Ta3Nb2W (P21/m) was studied in r2SCAN, where its plasma frequency ωp equals 6.87 eV, its vF,rms equals 5.37 ×10⁵ m/s, its ρ·λ equals 5.91 ×10⁻¹⁶ Ω m², its minimum plasma energy ħω_p equals 5.41 eV, its largest intraband plasma frequency equals 7.71 eV and its ρλ along the most favorable axis equals 4.52 ×10⁻¹⁶ Ω m².
Within r²SCAN+SOC, RaCeO3 (Imma, #74) is found to have a ΔSO of 0.56 eV, a magnitude of the valence-band spin splitting of 0.00 meV, a spin-splitting parameter α of the valence band of 0.00 eV Å, a conduction band spin-splitting energy of 0.00 meV and a CB spin-splitting coefficient α of 0.00 eV Å.
Within Stillinger-Weber (force field), zincblende mercury sulfide (under uniaxial strain of +2.4% in the [110] direction) is found to have a strain energy per atom of 2.996 meV per atom and a uniaxial tensile stress (negative in compression) of 1.597 GPa.
Ca6ZrSe8 (Fm-3m) (at 600 K) was studied in r²SCAN+rVV10, where its wavenumber below which modes carry 50% of the heat in a polycrystal with 100 nm grains equals 70 cm-1 and its wavenumber below which modes carry 90% of the heat in a polycrystal with 100 nm grains equals 154 cm-1.
Cs2Mg4Se3S (Amm2, #38) was studied in r2SCAN (remark: without LO-TO splitting), where its highest phonon wavenumber at q = 0 (without LO–TO splitting) equals 370 cm-1.
Within r2SCAN, Mn3Rh (Immm, #71) is found to have a CIE 1976 lightness of 80, a color coordinate a* of 0.00, a yellowness (b*) of 3 and a CIELAB chroma C* of 3.
RbNaTl2Cl8 (I-4, #82) was studied in r²SCAN+rVV10, where its occupied Cl 3p band center relative to the valence band maximum equals -1.03 eV.
MgZnTe2 (P-4m2, #115) was studied in r²SCAN+rVV10, where its vibrational Helmholtz energy A_vib at 50 K equals 26 meV per atom, its vibrational Helmholtz energy A_vib at 100 K equals 20 meV per atom, its vibrational Helmholtz energy A_vib at 200 K equals -5 meV per atom, its vibrational Helmholtz energy A_vib at 298 K equals -41 meV per atom, its vibrational Helmholtz energy A_vib at 600 K equals -194 meV per atom and its vibrational Helmholtz energy A_vib at 1000 K equals -456 meV per atom.
Within r²SCAN+rVV10, LaGdO2Br2 (P4mm, #99) is found to have an absolute value of the nuclear quadrupole coupling constant of gadolinium of 577 MHz, a highest Gd NQR frequency of 288 MHz, an EFG Vzz (O) of -1.13 ×10²¹ V/m², an O-site field-gradient asymmetry parameter of 0.44, an absolute value of the nuclear quadrupole coupling constant of oxygen of 0.699 MHz and a highest O NQR frequency of 0.202 MHz.
Within r²SCAN+rVV10, the (10-11) facet of Cs3Zr7BCl20 (R-3c, #167) (outermost layer Cl, subsurface 2 Cl (out of ZrCl3), ZrCl2 (out of ZrCl4), ZrCl2 (out of ZrCl3) and Cl, from the bulk band edges) is found to have a surface IP of 5.3 eV.
Within r²SCAN+U+rVV10, CrSnSeO4 (P21) is found to have an average volume per atom of 14 Å³ per atom.
RbMnPuCl6 (P-31c, #163) was studied in HSE06, where its size of the largest magnetic moment inside any plutonium atomic sphere equals 4.71 μB and its size of the largest magnetic moment inside any manganese atomic sphere equals 4.51 μB.
Within r2SCAN, H migration by the interstitial mechanism in TiO2 (rutile, charge +1) (remark: The test that the top is a first-order saddle didn't settle; this method missed its lab check) is found to have a migration energy along the [0 0 1] direction of 0.69 eV.
Within r²SCAN+rVV10, thallium fluoride (TlF) (Pbcm, #57) is found to have an energy cost of exfoliation per unit area (ΔE_exf) of 20.8 meV/Å², an energy per atom required to isolate a layer from the bulk of 70 meV per atom and a single-layer ionisation potential of 6.11 eV.
Within r²SCAN+rVV10, C14H16N6NiO4S2 (P-1) is found to have a depth of the opposite-spin VBM below the overall VBM of 0.07 eV and an absolute difference between majority- and minority-spin CBM energies of 0.00 eV.
Within r²SCAN+SOC, CB electrons in BiSnBS4 (P2_1, #4) is found to have a thermoelectric power at 300 K and a carrier density of 1e+18 cm⁻³ of -664 μV/K, a thermoelectric power at 300 K and a carrier density of 1e+19 cm⁻³ of -466 μV/K, a thermoelectric power at 300 K and a carrier density of 1e+20 cm⁻³ of -271 μV/K and a thermoelectric power at 300 K and a carrier density of 1e+21 cm⁻³ of -98 μV/K.
Within r2SCAN, Ti3P-type Nb3Si (P42/n) is found to have a 298 K rms displacement ⟨u_c²⟩^(1/2) of niobium atoms of 0.063 Å, a u_rms,⊥c(Nb, 298 K) of 0.065 Å, a 298 K rms displacement ⟨u_c²⟩^(1/2) of silicon atoms of 0.065 Å and a u_rms,⊥c(Si, 298 K) of 0.068 Å.
Within r2SCAN, Ba3Zn4Ga4 (Immm) is found to have a CIE 1976 lightness of 75, a color coordinate a* of 3, a yellowness (b*) of 2 and a CIELAB chroma C* of 4.
PbAs (C2/m) was studied in vdW-DF-cx (remark: doubtful: it includes the strain energy of another functional's geometry), where its E_f equals 0.1 eV atom⁻¹.
Within HSE06+SOC, holes in Sr2BiVO6 (Cmc2_1, #36) is found to have a thermoelectric power at 900 K and a carrier density of 1e+18 cm⁻³ of 769 μV/K, a thermoelectric power at 900 K and a carrier density of 1e+19 cm⁻³ of 571 μV/K, a thermoelectric power at 900 K and a carrier density of 1e+20 cm⁻³ of 372 μV/K and a thermoelectric power at 900 K and a carrier density of 1e+21 cm⁻³ of 168 μV/K.
La3NTeSe (P21/m) was studied in r²SCAN+rVV10, where its average Bader charge of La equals 1.57 e, its average Bader charge of N equals -1.67 e, its average Bader charge of Te equals -1.47 e and its average Bader charge of Se equals -1.55 e.
Within HSE12s, Ca4Sc6O13 (I-43m, #217) is found to have a calculated direct band gap of 5.383 eV, a Hill shear modulus of 23.17 GPa, a polycrystalline Young's modulus (Hill) of 63.33 GPa, an elastic constant C11 of 105.4 GPa, an elastic constant C12 of 66.18 GPa and an elastic constant C44 of 25.90 GPa.
Within r2SCAN, NiPt12Zn3 (P4/mmm, #123) is found to have a N_3d(EF) of Ni in states/(eV·Ni atom) of 1.76, a N_5d(EF) of Pt in states/(eV·Pt atom) of 0.84 and a N_3d(EF) of Zn in states/(eV·Zn atom) of 0.012.
Within r²SCAN with HSE06 band edges, the hafnium vacancy in HZO (HfZrO4) (Cmmm, #65) (Δμ at the growth limit of lowest defect ΔHf) is found to have a formation energy for EF in the middle of the band gap of 2.50 eV.
Within r2SCAN, Ti5Ru (P4/mmm, #123) is found to have a lowest zone-centre optic mode frequency (negative when imaginary) of 108.8 cm-1.
L12 zirconium trialuminide (at 12 GPa) was studied in HISS, where its lowest zone-centre optic mode frequency (negative when imaginary) equals 259.9 cm-1.
TiMn2Ga3 (Cmmm, #65) was studied in r2SCAN, where its C11 equals 183 GPa, its C12 equals 50.1 GPa, its C13 equals 75.1 GPa, its C22 equals 164 GPa, its C23 equals 69.3 GPa and its C33 equals 168 GPa.
The (102) facet of SrCoSiH (P4/nmm, #129) (spin-unpolarized) was studied in r2SCAN, where its work function equals 3.5 eV.
Within r2SCAN, Mg5Au4Zn4 (I4/m, #87) is found to have an absorptive part of the interband relative permittivity at 3 eV of 6.3 and an absorptive part of the interband relative permittivity at 5 eV of 2.3.
Within r²SCAN+rVV10, Ta2PtSe2S4 (C2/m, #12) is found to have an energy cost of exfoliation per unit area (ΔE_exf) of 21.6 meV/Å², an energy per atom required to isolate a layer from the bulk of 73 meV per atom, a monolayer DOS at EF of 0.16 per eV per atom, a VB–CB overlap (monolayer) of 0.30 eV and a monolayer WF of 5.41 eV.
NiGeTe (Pmn2_1, #31) was studied in r2SCAN, where its plasma frequency ωp equals 3.71 eV, its vF,rms equals 5.02 ×10⁵ m/s, its ρ·λ equals 19.5 ×10⁻¹⁶ Ω m², its minimum plasma energy ħω_p equals 3.01 eV, its largest intraband plasma frequency equals 4.38 eV and its ρλ along the most favorable axis equals 15.5 ×10⁻¹⁶ Ω m².
a Sr2NBr (10-14) (R-3m)/WSe2 (0001) (P6_3/mmc) stack, lattice match 2 was studied in r²SCAN+rVV10 with HSE06 band edges, where its valence band offset of the film with respect to the substrate equals 0.496 eV and its conduction band offset of the film with respect to the substrate equals 1.96 eV.